Computed values

DFT (r2SCAN) predicts that the (113) tetragonal Ta4Hf2N3 surface (#136) has a specific surface energy of 2.3 J/m^2.
DFT (r2SCAN) gives hexagonal Zn3Au2Y (#191) a bulk resistivity times mean free path along the axis where the product is largest of 19.1 ×10⁻¹⁶ Ω m².
r2SCAN+rVV10 gives rhombohedral Ti2AsSe2 (#166) an elastic modulus c11 of 146 GPa, an elastic modulus c12 of 38.1 GPa, an elastic modulus c13 of 20.4 GPa, an elastic modulus c33 of 59.1 GPa, an elastic modulus c44 of 17.7 GPa and an elastic modulus c14 of -6.2 GPa.
r2SCAN+rVV10 with HSE06 band edges gives S-site N (N(S)) in monoclinic SnCdAg2SeS3 (#8) (site 2a at 0.86 0 0.72, in the growth that favours it most) a formation energy at the VBM for charge state +1 of 4.09 eV, a formation energy at the VBM for charge state 0 of 3.37 eV and a formation energy at the VBM for charge state -1 of 4.12 eV.
r2SCAN+rVV10 with HSE06 band edges gives Li on Hg's site in Hg3CdS4 (Pmn21) (site 2a at 0 0.17 0) a (0/-) thermodynamic transition level above the valence band edge of 0.03 eV and a (0/-) thermodynamic transition level below the conduction band edge of 0.86 eV.
DFT (r2SCAN) predicts that cubic BiAg4Sb (#216) has an intensity reflection coefficient at 450 nm of 57 %, an intensity reflection coefficient at 550 nm of 67 %, an intensity reflection coefficient at 633 nm of 69 % and an intensity reflection coefficient at 650 nm of 69 %.
DFT (r2SCAN) predicts that orthorhombic EuK2F5 (#62) has a theoretical min. direct gap of 1.01 eV.
r2SCAN shifted to the HSE06 gap gives NdTb3S6 (P21/m) (remark: 4f levels left out) a theoretical absorption onset relative to the band gap of 0.63 eV, an energy at which direct absorption first reaches 10 per micrometre of 3.72 eV, an optical absorption coefficient for vertical transitions at a wavelength of 589 nm of 0.041 per μm and an ideal solar cell efficiency for a 0.5 μm thick absorber with direct absorption only of 10.3 %.
hybrid DFT (HSE06) gives triclinic Ni7Ba2F18 (#2) a theoretical bandgap energy of 6.0 eV.
DFT (r2SCAN) predicts that tetragonal RuCrNb2 (#123) has an intraband plasma frequency of 4.15 eV, a Fermi-surface rms average of vF of 5.37 ×10⁵ m/s, a bulk resistivity × electron mean free path of 16.6 ×10⁻¹⁶ Ω m², a smallest principal plasma frequency of 3.92 eV, a largest principal value of ωp of 4.26 eV and a resistivity–mean free path product along the best axis of 16.0 ×10⁻¹⁶ Ω m².
r2SCAN+rVV10 gives triclinic C11H9ClN2O2 (#2) an elastic modulus c44 of 10.2 GPa, an elastic modulus c55 of 8.3 GPa, an elastic modulus c66 of 11.3 GPa, an elastic modulus c14 of -1.3 GPa, an elastic modulus c15 of -2.1 GPa and an elastic modulus c16 of 5.0 GPa.
DFT (r2SCAN) predicts that orthorhombic Ga6V2Ti3 (#59) has a volume per atom of 15 Å³ per atom.